| Crystal | Space group | Functional | Result |
|---|---|---|---|
| NiMn2TiO6 | R3 | r²SCAN+U | conventional cell volume (hexagonal axes, 30 atoms) 306.3 Å³ |
| orthorhombic potassium tetrahydroaluminate | Cmcm | DFT-r2SCAN | unit cell volume (Z = 4) 421.9 Å³ |
| monoclinic FeCuSm<sub>2</sub>O<sub>6</sub> | P2<sub>1</sub>/c | DFT-HSE06 | unit cell volume 226.2 Å³; number of formula units Z 2 |
| orthorhombic NbPb<sub>2</sub>ScO<sub>6</sub> | Amm2 | MACE-MPA-0 (machine-learned potential) | volume of the unit cell 290.8 Å³; number of formula units Z 2; volume per atom 14.54 Å³ |
| SnPbK2Cl6 | R3, No. 146 | DFT-PBEsol | conventional cell volume (hexagonal axes, Z = 3) 955.3 Å³ |
| tetragonal VInBa<sub>2</sub>O<sub>6</sub> | P4/mmm | DFT-PBEsol | unit cell volume 134.0 Å³; number of formula units Z 1 |
| Rb2ScInBr6 | R-3 | DFT-r2SCAN | conventional cell volume (hexagonal axes) 1102 Å³; number of formula units Z 3 |
| hexagonal AlNbTi | P6<sub>3</sub>/mmc | MACE-MPA-0 (machine-learned potential) | volume of the unit cell (Z = 2) 100.9 Å³ |
| Ni2CoCuIn2 | P3m1 | DFT-PBEsol | cell volume (Z = 1) 80.38 Å³; volume per atom 13.40 Å³ |
| YZrIrO6 | Pc | DFT-r2SCAN | conventional cell volume 221.4 Å³; number of formula units Z 2 |
| monoclinic Al<sub>3</sub>In<sub>2</sub>BN<sub>6</sub> | Cm | PET-OMAD-S+D3(BJ) (machine-learned potential) | cell volume (Z = 2) 261.0 Å³ |
| tetragonal HfLaN<sub>2</sub> | P4/nmm | DFT-r2SCAN | unit cell volume 130.9 Å³; number of atoms in the cell 8 |
| orthorhombic titanium monosilicide | Cmmm | PET-OMAD-S (machine-learned potential) | volume of the conventional unit cell 56.40 Å³; number of atoms in the cell 4; volume per atom 14.10 Å³ |
| tetragonal AgCo<sub>2</sub> | I4/mmm | DFT-PBEsol | cell volume 75.44 Å³; number of formula units Z 2; volume per atom 12.57 Å³ |
| tetragonal Pb<sub>2</sub>RbCl<sub>5</sub> | I4/mcm | r²SCAN+rVV10 | unit cell volume 889.0 Å³; number of atoms in the cell 32; volume per atom 27.78 Å³ |
| orthorhombic In<sub>2</sub>B<sub>2</sub>N<sub>3</sub>As | Pmm2 | DFT-PBEsol | unit cell volume (8 atoms) 105.4 Å³ |
| rhombohedral Zn<sub>2</sub>HgMg<sub>2</sub>Se<sub>5</sub> | R3m | DFT-HSE06 | volume of the unit cell (hexagonal axes) 769.5 Å³; number of formula units Z 3 |
| cubic Al<sub>2</sub>CrMn | Fm-3m | MACE-MPA-0 (machine-learned potential) | conventional cell volume (16 atoms) 218.7 Å³; volume per atom 13.67 Å³ |
| tetragonal Ga<sub>2</sub>FeSe<sub>4</sub> | I-4 | DFT-r2SCAN | unit cell volume 342.3 Å³; number of atoms in the cell 14 |
| rhombohedral GaInN<sub>2</sub> | R-3m | DFT-PBEsol | volume of the conventional unit cell (hexagonal axes) 131.5 Å³; number of formula units Z 3 |
| orthorhombic Ni<sub>3</sub>YLa | Cmc2<sub>1</sub> | DFT-r2SCAN | unit cell volume 362.8 Å³; number of atoms in the cell 20 |
| tetragonal GaPt<sub>6</sub>Ta | P4/mmm | WC | volume of the conventional unit cell 122.0 Å³; number of atoms in the cell 8 |
| NaCu2VSe4 | P-42m | DFT-PBEsol | volume of the unit cell 215.1 Å³; number of atoms in the cell 8; volume per atom 26.89 Å³ |
| K2Pd3Se4 | Fmmm | rMS-RPBEl | cell volume 1032 Å³; number of formula units Z 4 |